First-principles data

## FeNiBe2Si (I4mm, no. 107)
r2SCAN results
unit cell volume (10 atoms): 93.30 Å³
volume per atom: 9.330 Å³

## L12 ZrIr3 (Pm-3m)
LDA results
unit-cell volume: 59.38 Å³
number of formula units Z: 1

## BePb3STe3 (R3m, no. 160)
r2SCAN results
unit-cell volume (hexagonal axes): 824.0 Å³
number of formula units Z: 3

## KZnWNbO6 (F-43m)
PBE results
unit cell volume (Z = 4): 503.3 Å³

## AgCuZnSiTe4 (I-4)
r2SCAN results
cell volume V: 450.1 Å³
number of formula units Z: 2
volume per atom: 28.13 Å³

## C1b MnAuSn
r2SCAN results
cell volume V (12 atoms): 255.4 Å³

## In3Ga2Al2As7 (R3m, no. 160)
PBEsol results
unit-cell volume (hexagonal axes, Z = 3): 1053 Å³

## LiCaAu5 (I-4m2)
r2SCAN results
cell volume V: 263.3 Å³
number of atoms in the cell: 14

## RuCuAl6 (Cmmm, no. 65)
PBEsol results
unit cell volume (Z = 2): 238.6 Å³
volume per atom: 14.91 Å³

## InI (indium(I) iodide) (Cmcm, no. 63)
revPBE+D3 results
cell volume V (8 atoms): 284.1 Å³

## SrNi3Pb4O12 (R3, no. 146)
PBE+U results
cell volume (hexagonal axes): 797.4 Å³
number of atoms in the cell: 60

## TiSSe (P2/m, no. 10)
PBE+D3(BJ) results
volume of the conventional unit cell: 115.5 Å³
number of atoms in the cell: 6

## Ba2MgB6O12 (R-3, no. 148)
r2SCAN results
unit cell volume (hexagonal axes): 720.7 Å³
number of atoms in the cell: 63
volume per atom: 11.44 Å³

## Hf3FeN (Cmcm, no. 63)
r2SCAN results
cell volume V (Z = 4): 312.0 Å³
volume per atom: 15.60 Å³

## U2Ir2Sn (P4/mbm, no. 127)
rVV10 results
remark: doubtful
unit cell volume (Z = 2): 216.7 Å³

## LaSeCl (Pnma, no. 62)
PBE results
conventional cell volume: 307.0 Å³
number of formula units Z: 4

## Pb2ZnHgTe4 (P2/m, no. 10)
PBEsol results
unit cell volume: 231.1 Å³
number of formula units Z: 1

## V5Pd (C2/m, no. 12)
HSE06 results
cell volume (Z = 2): 158.8 Å³
volume per atom: 13.24 Å³

## Ga2BAs3 (Cmc21, no. 36)
PBEsol results
unit cell volume: 464.3 Å³
number of formula units Z: 4

## La4GeCBi (Cmcm, no. 63)
r2SCAN results
unit-cell volume (Z = 4): 856.0 Å³

## RhAgIr6 (P4/mmm)
PET-OMat-S (machine-learned potential) results
unit cell volume (8 atoms): 118.1 Å³

## In4GaPSb4 (Cm)
MACE-MPA-0 (machine-learned potential) results
unit cell volume: 651.1 Å³
number of atoms in the cell: 20

## Fe2Co3Zn (P-3m1, no. 164)
MACE-MPA-0 (machine-learned potential) results
volume of the unit cell (12 atoms): 141.4 Å³

## IrNiSi2 (Pmn21, no. 31)
SevenNet-0 (machine-learned potential) results
remark: doubtful: it relaxed to a cell whose proportions differ from the given one's by over 8%
unit cell volume: 107.2 Å³
number of formula units Z: 2

## MgAl (Pm-3m, no. 221)
MACE-MPA-0 (machine-learned potential) results
cell volume V (2 atoms): 38.98 Å³
volume per atom: 19.49 Å³

## RbBa2P5O15 (Pc, no. 7)
AM05 results
volume of the unit cell (Z = 2): 713.0 Å³

## Au4CuGa (Cmmm)
MACE-MPA-0 (machine-learned potential) results
unit-cell volume: 200.4 Å³
number of atoms in the cell: 12

## ordered Zn0.25Cd0.75S0.5Se0.5 (R3m, no. 160)
r2SCAN+rVV10 results
cell volume V (hexagonal axes, 24 atoms): 486.2 Å³

## ordered Cs0.75Rb0.25I (Cmmm, no. 65)
MS1 results
volume of the conventional unit cell: 945.3 Å³
number of atoms in the cell: 16

## Cd2ZnSe2Te (P3m1)
r2SCAN results
volume of the conventional unit cell (Z = 1): 172.6 Å³
volume per atom: 28.77 Å³

## stannite-type copper cadmium tin sulfide
PBEsol results
unit-cell volume (Z = 2): 332.0 Å³

## Mg3Al (P63/mmc, no. 194)
PET-OMAD-S (machine-learned potential) results
unit cell volume: 163.7 Å³
number of formula units Z: 2